Calculated properties

We ran hybrid DFT (HSE06) on Ta4InBi3O16 [P1] and found that its magnetic moment is 0.00 μB/formula unit.

We ran r2SCAN+U on SrCa3V4O12 [Pm] and found that its total magnetic moment per formula unit is 0.00 μB.

We ran r2SCAN+rVV10 on ReTiB [Cmcm] and found that its net moment m per formula unit is 0.00 μ_B.

When MoCsO3F [Cm] is calculated with DFT (r2SCAN), the total spin moment is 0.00 μB per formula unit.

When BiPb2RbSe4 [R-3m] is calculated with DFT (r2SCAN), the magnetic moment is 0.00 μB/formula unit.

We ran DFT (r2SCAN) on Fe10Si3Te3 [P21/m] (remark: the magnetic order is undecided) and found that its net magnetic moment is 0.00 μB/formula unit.

We ran DFT (r2SCAN) on Co2RbSe2 [I4/mmm] (remark: doubtful: it relaxed to a cell whose proportions differ from the given one's by over 8%; other calculations of this phase find no net moment) and found that its total spin moment is 4.96 μB/formula unit.

When Ni4CoGd [Cmmm] is calculated with DFT-PBEsol (remark: another spin order may be lower), the total spin moment is 9.65 μB per formula unit.

We ran PBE+U on Sr2MnIn2O6 [I4/mmm] and found that its total magnetic moment is 0.00 μB/formula unit.

When SbVTe4 [P63/mmc] is calculated with PBE+D3(BJ) (remark: another spin order may be lower), the magnetic moment is 1.15 μB per formula unit.

When CrTi3Te6 [R-3] is calculated with AM05, the magnetic moment is 3.54 μB/formula unit.

When δ-VN is calculated with DFT (r2SCAN), the net moment per formula unit is 0.00 μB.

When infinite-layer CuSrO2 is calculated with r2SCAN+U, the net moment is 0.00 μB/formula unit.

We ran r2SCANh on Ga15CuAs15I [Cm] and found that its total magnetic moment is 0.00 μB per formula unit.

When BiPbTe3 [R-3] is calculated with r2SCAN+rVV10, the total spin moment is 0.00 μB/formula unit.

We ran DFT (r2SCAN) on Pd2CsP4 [I4/mmm] and found that its magnetic moment is 0.00 μB per formula unit.